Computed values

Task: estimate the r²SCAN+rVV10 shifted to the HSE06 gap result for cadmium formate dihydrate (P21/c, no. 14).
Answer: lowest photon energy with direct absorption coefficient α_dir ≥ 1 μm⁻¹ 6.75 eV, theoretical blueshift of the absorption onset from the bandgap 0.19 eV, lowest photon energy with direct absorption coefficient α_dir ≥ 10 μm⁻¹ 7.31 eV, direct contribution to the absorption coefficient at 589 nm 0.00 per μm and photovoltaic efficiency limit of a 0.5 μm film from direct optical transitions 0.0 %

Task: estimate the r²SCAN shifted to the HSE06 gap result for K2LiRh3F12 (R-3m, no. 166).
Answer: lowest photon energy with direct absorption coefficient α_dir ≥ 1 μm⁻¹ 3.70 eV, theoretical blueshift of the absorption onset from the bandgap 0.10 eV, lowest photon energy with direct absorption coefficient α_dir ≥ 10 μm⁻¹ 3.90 eV, direct contribution to the absorption coefficient at 589 nm 0.00 per μm and photovoltaic efficiency limit of a 0.5 μm film from direct optical transitions 0.6 %

Task: estimate the r²SCAN+rVV10 shifted to the HSE06 gap result for BaSe2F10 (C2/c, no. 15).
Answer: lowest photon energy with direct absorption coefficient α_dir ≥ 1 μm⁻¹ 6.55 eV, theoretical blueshift of the absorption onset from the bandgap 0.12 eV, lowest photon energy with direct absorption coefficient α_dir ≥ 10 μm⁻¹ 6.69 eV, direct contribution to the absorption coefficient at 589 nm 0.00 per μm and photovoltaic efficiency limit of a 0.5 μm film from direct optical transitions 0.0 %

Task: estimate the r²SCAN+U shifted to the HSE06 gap result for AcMnAsO6 (P312, no. 149).
Answer: lowest photon energy with direct absorption coefficient α_dir ≥ 1 μm⁻¹ 4.33 eV, theoretical blueshift of the absorption onset from the bandgap 0.07 eV, lowest photon energy with direct absorption coefficient α_dir ≥ 10 μm⁻¹ 4.41 eV, direct contribution to the absorption coefficient at 589 nm 0.00 per μm and photovoltaic efficiency limit of a 0.5 μm film from direct optical transitions 0.0 %

Q: What does r²SCAN+rVV10 shifted to the HSE06 gap give for NH4Eu(SO4)2 (P21/c, no. 14)?
A: The lowest photon energy with direct absorption coefficient α_dir ≥ 1 μm⁻¹ is 2.84 eV, the theoretical blueshift of the absorption onset from the bandgap is 0.02 eV, the lowest photon energy with direct absorption coefficient α_dir ≥ 10 μm⁻¹ is 2.92 eV, the direct contribution to the absorption coefficient at 589 nm is 0.00 per μm and the photovoltaic efficiency limit of a 0.5 μm film from direct optical transitions is 6.4 %.

Q: What does r²SCAN+rVV10 shifted to the HSE06 gap give for RbInThCl6 (P-31c, no. 163)?
A: The lowest photon energy with direct absorption coefficient α_dir ≥ 1 μm⁻¹ is 4.23 eV, the theoretical blueshift of the absorption onset from the bandgap is 0.04 eV, the lowest photon energy with direct absorption coefficient α_dir ≥ 10 μm⁻¹ is 4.64 eV, the direct contribution to the absorption coefficient at 589 nm is 0.00 per μm and the photovoltaic efficiency limit of a 0.5 μm film from direct optical transitions is 0.0 %.

Q: What does r²SCAN shifted to the HSE06 gap give for Ca2PbTeO6 (R3, no. 146)?
A: The lowest photon energy with direct absorption coefficient α_dir ≥ 1 μm⁻¹ is 3.98 eV, the theoretical blueshift of the absorption onset from the bandgap is 0.13 eV, the lowest photon energy with direct absorption coefficient α_dir ≥ 10 μm⁻¹ is 4.25 eV, the direct contribution to the absorption coefficient at 589 nm is 0.00 per μm and the photovoltaic efficiency limit of a 0.5 μm film from direct optical transitions is 0.0 %.

Q: What does r²SCAN+rVV10 shifted to the HSE06 gap give for Rb2CeYS4 (P2/m, no. 10)?
A: The lowest photon energy with direct absorption coefficient α_dir ≥ 1 μm⁻¹ is 3.01 eV, the theoretical blueshift of the absorption onset from the bandgap is 0.15 eV, the lowest photon energy with direct absorption coefficient α_dir ≥ 10 μm⁻¹ is 5.44 eV, the direct contribution to the absorption coefficient at 589 nm is 0.00 per μm and the photovoltaic efficiency limit of a 0.5 μm film from direct optical transitions is 3.8 %.

Q: What does r²SCAN+rVV10 shifted to the HSE06 gap give for AuSb2H4F16 (P-1, no. 2)?
A: The lowest photon energy with direct absorption coefficient α_dir ≥ 1 μm⁻¹ is 5.25 eV, the theoretical blueshift of the absorption onset from the bandgap is 2.06 eV, the lowest photon energy with direct absorption coefficient α_dir ≥ 10 μm⁻¹ is 6.74 eV, the direct contribution to the absorption coefficient at 589 nm is 0.00 per μm and the photovoltaic efficiency limit of a 0.5 μm film from direct optical transitions is 0.0 %.

Task: estimate the r²SCAN shifted to the HSE06 gap result for Nb3O7F (Pnma, no. 62).
Answer: lowest photon energy with direct absorption coefficient α_dir ≥ 1 μm⁻¹ 4.12 eV, theoretical blueshift of the absorption onset from the bandgap 0.30 eV, lowest photon energy with direct absorption coefficient α_dir ≥ 10 μm⁻¹ 4.41 eV, direct contribution to the absorption coefficient at 589 nm 0.00 per μm and photovoltaic efficiency limit of a 0.5 μm film from direct optical transitions 0.0 %

Q: What does r²SCAN+rVV10 shifted to the HSE06 gap give for Na2TlBiCl6 (R3, no. 146)?
A: The lowest photon energy with direct absorption coefficient α_dir ≥ 1 μm⁻¹ is 4.69 eV, the theoretical blueshift of the absorption onset from the bandgap is 0.13 eV, the lowest photon energy with direct absorption coefficient α_dir ≥ 10 μm⁻¹ is 4.73 eV, the direct contribution to the absorption coefficient at 589 nm is 0.00 per μm and the photovoltaic efficiency limit of a 0.5 μm film from direct optical transitions is 0.0 %.

Q: What does r²SCAN+rVV10 shifted to the HSE06 gap give for Ra2AtBrF2 (P4mm, no. 99)?
A: The lowest photon energy with direct absorption coefficient α_dir ≥ 1 μm⁻¹ is 4.82 eV, the theoretical blueshift of the absorption onset from the bandgap is 0.04 eV, the lowest photon energy with direct absorption coefficient α_dir ≥ 10 μm⁻¹ is 5.60 eV, the direct contribution to the absorption coefficient at 589 nm is 0.00 per μm and the photovoltaic efficiency limit of a 0.5 μm film from direct optical transitions is 0.0 %.

Task: estimate the r²SCAN+rVV10 shifted to the HSE06 gap result for C13H5F5O2 (P21, no. 4).
Answer: lowest photon energy with direct absorption coefficient α_dir ≥ 1 μm⁻¹ 2.84 eV, theoretical blueshift of the absorption onset from the bandgap 0.00 eV, lowest photon energy with direct absorption coefficient α_dir ≥ 10 μm⁻¹ 2.84 eV and direct contribution to the absorption coefficient at 589 nm 0.00 per μm

Q: What does r²SCAN+U shifted to the HSE06 gap give for RaY2NiO5 (Immm)?
A: The lowest photon energy with direct absorption coefficient α_dir ≥ 1 μm⁻¹ is 4.62 eV, the theoretical blueshift of the absorption onset from the bandgap is 0.67 eV, the lowest photon energy with direct absorption coefficient α_dir ≥ 10 μm⁻¹ is 5.00 eV, the direct contribution to the absorption coefficient at 589 nm is 0.00 per μm and the photovoltaic efficiency limit of a 0.5 μm film from direct optical transitions is 0.0 %.

Task: estimate the r²SCAN+rVV10 shifted to the HSE06 gap result for Ag2HfCl6 (P-31m).
Answer: lowest photon energy with direct absorption coefficient α_dir ≥ 1 μm⁻¹ 4.13 eV, theoretical blueshift of the absorption onset from the bandgap 0.11 eV, lowest photon energy with direct absorption coefficient α_dir ≥ 10 μm⁻¹ 4.24 eV, direct contribution to the absorption coefficient at 589 nm 0.00 per μm and photovoltaic efficiency limit of a 0.5 μm film from direct optical transitions 0.0 %

Q: What does r²SCAN shifted to the HSE06 gap give for NpO(SO4) (C2/c, no. 15)?
A: The lowest photon energy with direct absorption coefficient α_dir ≥ 1 μm⁻¹ is 3.33 eV, the theoretical blueshift of the absorption onset from the bandgap is 0.44 eV, the lowest photon energy with direct absorption coefficient α_dir ≥ 10 μm⁻¹ is 3.57 eV, the direct contribution to the absorption coefficient at 589 nm is 0.00 per μm and the photovoltaic efficiency limit of a 0.5 μm film from direct optical transitions is 3.0 %.

Q: What does r²SCAN+U shifted to the HSE06 gap give for MgNiVO(PO4)2 (Pnma)?
A: The lowest photon energy with direct absorption coefficient α_dir ≥ 1 μm⁻¹ is 3.65 eV, the theoretical blueshift of the absorption onset from the bandgap is 0.13 eV, the lowest photon energy with direct absorption coefficient α_dir ≥ 10 μm⁻¹ is 4.71 eV, the direct contribution to the absorption coefficient at 589 nm is 0.00 per μm and the photovoltaic efficiency limit of a 0.5 μm film from direct optical transitions is 0.3 %.

Task: estimate the r²SCAN shifted to the HSE06 gap result for Li2BaTiS4 (I-42m, no. 121).
Answer: lowest photon energy with direct absorption coefficient α_dir ≥ 1 μm⁻¹ 3.23 eV, theoretical blueshift of the absorption onset from the bandgap 0.06 eV, lowest photon energy with direct absorption coefficient α_dir ≥ 10 μm⁻¹ 3.64 eV, direct contribution to the absorption coefficient at 589 nm 0.00 per μm and photovoltaic efficiency limit of a 0.5 μm film from direct optical transitions 2.6 %

Q: What does r²SCAN shifted to the HSE06 gap give for La2CuTi3O10 (I-4m2, no. 119)?
A: The lowest photon energy with direct absorption coefficient α_dir ≥ 1 μm⁻¹ is 3.61 eV, the theoretical blueshift of the absorption onset from the bandgap is 0.07 eV, the lowest photon energy with direct absorption coefficient α_dir ≥ 10 μm⁻¹ is 3.65 eV, the direct contribution to the absorption coefficient at 589 nm is 0.00 per μm and the photovoltaic efficiency limit of a 0.5 μm film from direct optical transitions is 0.8 %.

Task: estimate the r²SCAN+rVV10 shifted to the HSE06 gap result for C30H24Cl6N4O8Zn2 (P-1).
Answer: lowest photon energy with direct absorption coefficient α_dir ≥ 1 μm⁻¹ 2.90 eV, theoretical blueshift of the absorption onset from the bandgap 0.02 eV, direct contribution to the absorption coefficient at 589 nm 0.00 per μm and photovoltaic efficiency limit of a 0.5 μm film from direct optical transitions 2.5 %

Q: What does r²SCAN shifted to the HSE06 gap give for calcium pyroselenite (Pbca, no. 61)?
A: The lowest photon energy with direct absorption coefficient α_dir ≥ 1 μm⁻¹ is 5.20 eV, the theoretical blueshift of the absorption onset from the bandgap is 0.30 eV, the lowest photon energy with direct absorption coefficient α_dir ≥ 10 μm⁻¹ is 5.56 eV, the direct contribution to the absorption coefficient at 589 nm is 0.00 per μm and the photovoltaic efficiency limit of a 0.5 μm film from direct optical transitions is 0.0 %.

Task: estimate the r²SCAN+rVV10 shifted to the HSE06 gap result for C12H8O10P2W2 (P-1).
Answer: lowest photon energy with direct absorption coefficient α_dir ≥ 1 μm⁻¹ 3.63 eV, theoretical blueshift of the absorption onset from the bandgap 0.07 eV, lowest photon energy with direct absorption coefficient α_dir ≥ 10 μm⁻¹ 3.66 eV, direct contribution to the absorption coefficient at 589 nm 0.00 per μm and photovoltaic efficiency limit of a 0.5 μm film from direct optical transitions 0.8 %

Q: What does r²SCAN+U shifted to the HSE06 gap give for ZrVO4 (Cmmm, no. 65)?
A: The lowest photon energy with direct absorption coefficient α_dir ≥ 1 μm⁻¹ is 3.72 eV, the theoretical blueshift of the absorption onset from the bandgap is 1.16 eV, the lowest photon energy with direct absorption coefficient α_dir ≥ 10 μm⁻¹ is 4.11 eV, the direct contribution to the absorption coefficient at 589 nm is 0.00 per μm and the photovoltaic efficiency limit of a 0.5 μm film from direct optical transitions is 2.6 %.

Q: What does r²SCAN+rVV10 shifted to the HSE06 gap give for K2CdI2F2 (I4/mmm, no. 139)?
A: The lowest photon energy with direct absorption coefficient α_dir ≥ 1 μm⁻¹ is 3.87 eV, the theoretical blueshift of the absorption onset from the bandgap is 0.13 eV, the lowest photon energy with direct absorption coefficient α_dir ≥ 10 μm⁻¹ is 4.79 eV, the direct contribution to the absorption coefficient at 589 nm is 0.00 per μm and the photovoltaic efficiency limit of a 0.5 μm film from direct optical transitions is 0.2 %.